Calculated properties

| Crystal | Symmetry | Theory | Result |
|---|---|---|---|
| tetragonal BaSi2P2 | P42mc | DFT-r2SCAN | hole effective mass in the ab plane 0.36 m0; effective hole mass along the crystallographic c axis 0.33 m0 |
| triclinic Mo2O2(PO4)(P2O7) | P-1 | r²SCAN+U | hole effective mass along the a axis 1.4 m0 |
| rhombohedral magnesium oxide (MgO) | R-3m | DFT-r2SCAN | hole effective mass in the ab plane 6.5 m0; effective hole mass along the crystallographic c axis 1.1 m0 |
| monoclinic potassium praseodymium promethium oxide (K3PrPm2O6) | C2/m | DFT-r2SCAN | hole eff. mass (2° from a) 2.3 m0; hole effective mass along b 2.4 m0; hole mass 2° off the ab-plane normal 8.4 m0 |